Simulation summary

I5In2K3 (space group #12) by r2SCAN+rVV10 -> d_NN(In–I) 3.47 Å, d_NN(K–I) 3.48 Å
CuMgSr (space group #129) by PET-OMAD-S (machine-learned potential) -> G_Hill 13.14 GPa, Hill Young's modulus E_H 34.52 GPa, C11 44.15 GPa, C12 30.06 GPa, C13 24.54 GPa, C33 34.92 GPa
AgAlCu2Se4 (space group #121) by r2SCAN -> formation enthalpy -0.42 eV atom⁻¹
Ga4Ir3Pd (space group #123) by r2SCAN -> color coordinate L* 74, CIELAB red-green coordinate a* 2, CIELAB b* (+ yellow, − blue) 3, chroma C* 4